VNi9Si2 (P4/mmm) / r2SCAN meta-GGA / unit cell volume (12 atoms) 126.7 Å³ / volume per atom 10.56 Å³
tetragonal ZnGeSn$_2$P$_4$ (I$\bar{4}$) / DFT (PBE) / unit cell volume 386.8 Å³ / number of formula units Z 2
hexagonal Zn$_2$FeScO$_5$ (P6$_3$/mmc) / r²SCAN+U / cell volume V (Z = 2) 208.4 Å³
tetragonal BaPd$_2$PbAs (P4/nmm) / r2SCAN meta-GGA / cell volume V (10 atoms) 233.0 Å³
trigonal In$_3$Te$_2$S (P$\bar{3}$m1) / DFT (PBEsol) / unit cell volume (Z = 1) 160.0 Å³ / volume per atom 26.67 Å³
tetragonal CsRbNa$_2$SeTe (P4mm) / DFT-LDA / unit cell volume 196.7 Å³ / number of formula units Z 1
A15 Cr$_3$Si / DFT-LDA / unit-cell volume 87.02 Å³ / number of formula units Z 2
LiPd2Cu (Fm-3m) / DFT (PBE) / unit cell volume (Z = 4) 216.7 Å³
monoclinic ZnCdSn$_2$O$_6$ (Cm) / DFT (PBE) / unit cell volume 283.3 Å³ / number of formula units Z 2
orthorhombic SrBiO$_2$Cl (Cmcm) / r²SCAN+rVV10 / unit-cell volume 391.0 Å³ / number of atoms in the cell 20
ScTiIrGa (P4mm) / OFR2 / conventional cell volume (Z = 1) 65.12 Å³ / volume per atom 16.28 Å³
tetragonal PbSiO$_4$ (I$\bar{4}$) / HSE06 hybrid DFT / unit-cell volume (Z = 2) 223.0 Å³